## Al5N2P2Sb (R3m, rhombohedral)
DFT-PBEsol results
unit-cell volume (hexagonal axes): 513.4 Å³
number of formula units Z: 3

## MgCdZnF6 (P42nm, tetragonal)
DFT-r2SCAN results
volume of the unit cell (18 atoms): 224.3 Å³

## Ba3GeS4 (R3m, rhombohedral)
DFT-r2SCAN results
volume of the unit cell (hexagonal axes, 24 atoms): 756.0 Å³
volume per atom: 31.50 Å³

## Fe9Co2Pt (P4/mmm)
DFT-PBEsol results
cell volume (Z = 1): 138.1 Å³
volume per atom: 11.51 Å³

## SrLu2S4 (Pnma, orthorhombic)
r2SCAN+rVV10 results
conventional cell volume (28 atoms): 651.3 Å³
volume per atom: 23.26 Å³

## InSnBi (Cm, monoclinic)
SOGGA11 results
conventional cell volume: 170.9 Å³
number of atoms in the cell: 6

## TePI (P3m1)
DFT (LDA) results
unit cell volume (3 atoms): 85.23 Å³

## Mo2CoS4 (C2/m, monoclinic)
PET-OMat-S (machine-learned potential) results
unit cell volume (14 atoms): 213.9 Å³